Computed values

compound & space group & method & remark & result & measured \\
\hline
sodium zirconium nitride (Na$_{3}$Zr$_{6}$N$_{8}$) & P-3m1 & DFT-r2SCAN & - & volumetric mass density 5.17 g/cm³; decomposition energy (negative if stable) 31 meV per atom; cohesive energy per atom 6.01 eV atom⁻¹; D(E$_{F}$) 0.19 per eV per atom & - \\
Fe$_{69}$Ni$_{16}$B$_{15}$ glass & - & DFT-r2SCAN & a learned potential made the glass & specific mass 7.63 g/cm³ & - \\
barium antimonide (Ba$_{5}$Sb$_{4}$) & Cmce & DFT-r2SCAN & - & volumetric mass density 5.20 g/cm³; decomposition energy (negative if stable) -38 meV per atom; cohesive energy per atom 3.57 eV atom⁻¹ & Ba5Sb4 (Gd5Si4 type, Pnma): density 5.37 g/cm³ (X-ray density, X-ray diffraction) \\
amorphous BaO-doped SiO$_{2}$ (9 mol% BaO) & - & r2SCAN+rVV10 & a learned potential made the glass & gravimetric density 2.620 g/cm³; tensile modulus 61.436 GPa; mean cation coordination number 4.250; average nearest-neighbor bond length 1.797 Å; formation energy -3.000 eV atom⁻¹ & - \\
Al$_{90}$La$_{10}$ glass & - & DFT-r2SCAN & a learned potential made the glass & specific mass 3.33 g/cm³ & - \\
titanium tungsten carbide (TiWC$_{2}$) & P6$_{3}$/mmc & DFT-r2SCAN & - & volumetric mass density 10.39 g/cm³; decomposition energy (negative if stable) 38 meV per atom; cohesive energy per atom 7.54 eV atom⁻¹; D(E$_{F}$) 0.12 per eV per atom & - \\
amorphous In74Ga26 oxide & - & r2SCAN+rVV10 & a learned potential made the glass & specific mass 6.47 g/cm³ & - \\
SrCaAg2O4 & C2/m & DFT-HSE06 & - & volumetric mass density 5.790 g/cm³; mean nearest-neighbor separation 2.147 Å; a-axis lattice constant 9.850 Å; lattice parameter b 9.438 Å; c-axis lattice parameter 7.045 Å; β angle of the conventional unit cell 134.5 deg & - \\
Be2HfZrTe2 & P-3m1 & r2SCAN+rVV10 & - & volumetric mass density 8.28 g/cm³; decomposition energy (negative if stable) 918 meV per atom; cohesive energy per atom 4.05 eV atom⁻¹; D(E$_{F}$) 0.62 per eV per atom & - \\
zinc beryllium selenide (ZnBe$_{2}$Se$_{3}$) & P3m1 & DFT-r2SCAN & - & volumetric mass density 4.66 g/cm³; decomposition energy (negative if stable) 38 meV per atom; cohesive energy per atom 3.65 eV atom⁻¹ & - \\
Rh4O3 & P-4m2 & DFT-r2SCAN & - & volumetric mass density 9.29 g/cm³; decomposition energy (negative if stable) 155 meV per atom; cohesive energy per atom 4.81 eV atom⁻¹; D(E$_{F}$) 0.75 per eV per atom & - \\
Ca$_{5}$CAs$_{2}$ & C2/m & DFT-r2SCAN & - & volumetric mass density 2.91 g/cm³; decomposition energy (negative if stable) 95 meV per atom; cohesive energy per atom 3.81 eV atom⁻¹; D(E$_{F}$) 0.12 per eV per atom & - \\
rhodium chromium rhenium arsenide (Rh$_{6}$CrReAs$_{8}$) & Cm & DFT-PBEsol & - & volumetric mass density 9.940 g/cm³; mean nearest-neighbor separation 2.433 Å; a-axis lattice constant 11.16 Å; lattice parameter b 7.120 Å; c-axis lattice parameter 8.255 Å; β angle of the conventional unit cell 132.2 deg & - \\
amorphous Ge$_{35}$S$_{31}$Sb$_{21}$Te$_{13}$ & - & r2SCAN+rVV10 & a learned potential made the glass & gravimetric density 4.681 g/cm³; tensile modulus 31.882 GPa; average coordination number Z 2.937; average nearest-neighbor bond length 2.536 Å; formation energy -0.065 eV atom⁻¹ & - \\
gallium aluminum carbide (GaAl$_{2}$C) & P6$_{3}$/mmc & DFT-r2SCAN & - & volumetric mass density 4.22 g/cm³; decomposition energy (negative if stable) 80 meV per atom; cohesive energy per atom 4.46 eV atom⁻¹; D(E$_{F}$) 0.15 per eV per atom & - \\
Mn2Rh & I4/mmm & DFT-r2SCAN & - & volumetric mass density 8.36 g/cm³; decomposition energy (negative if stable) -41 meV per atom; cohesive energy per atom 4.37 eV atom⁻¹; D(E$_{F}$) 0.20 per eV per atom & - \\